Simulation summary

We ran r2SCAN on cubic Be₃Te₄Zn (P4̄3m) and found that its mean κ_lat (T = 300 K) is 24.24 W/m·K and its κl,avg (300 K, no isotope scattering) is 27.67 W/m·K. When monoclinic Se₄SnZr (P2/m) is calculated with r²SCAN+rVV10, the heat of formation is -0.9 eV atom⁻¹.